Ga4PAs3 [R3m] | PBEsol | cell volume V (hexagonal axes, 24 atoms) 528.2 Å³
Cd3Sn2Se2Te3 [R3m] | MACE-MPA-0 (machine-learned potential) | unit cell volume (hexagonal axes, 30 atoms) 850.0 Å³ | volume per atom 28.33 Å³
Sc2CoSn [P4/mmm] | r²SCAN (remark: doubtful: it relaxed to a cell whose proportions differ from the given one's by over 8%) | volume of the conventional unit cell 76.91 Å³ | number of atoms in the cell 4 | volume per atom 19.23 Å³
Cs2AgF8 [C2/m] | r²SCAN | unit-cell volume (Z = 2) 433.8 Å³
hcp Al [P63/mmc] | PBEsol (remark: doubtful: the k-mesh, or the interpolation on it, may be too coarse) | unit-cell volume (2 atoms) 32.63 Å³
NaYPd6O8 [Pm-3] | r²SCAN | conventional cell volume (16 atoms) 190.6 Å³
Fe2AlSi [Fm-3m] | r²SCAN | volume of the conventional unit cell (16 atoms) 170.9 Å³
tungsten dinitride (WN2) [P-6m2] | r²SCAN | cell volume V (3 atoms) 28.56 Å³
Hf2Nb2CN2 [Imm2] | LDA | cell volume (Z = 2) 174.6 Å³
Ga8RhO12F3 [P-3] | r2SCAN+rVV10 | unit-cell volume (Z = 2) 488.2 Å³
Mg2Co3Ga [R-3m] | r²SCAN | unit cell volume (hexagonal axes, Z = 3) 250.6 Å³
SeP2O6F2 [P-3] | LDA | conventional cell volume (Z = 1) 133.2 Å³ | volume per atom 12.11 Å³
ZrFe4P12 [Im-3] | r²SCAN | unit cell volume (Z = 2) 460.0 Å³
NbVNi [R-3m] | r²SCAN | unit cell volume (hexagonal axes, Z = 18) 749.5 Å³
CaYPt2 [P4/mmm] | PBEsol | cell volume V (4 atoms) 82.27 Å³ | volume per atom 20.57 Å³
tellurium (Te) [Pm-3m] | r²SCAN | cell volume (1 atom) 32.45 Å³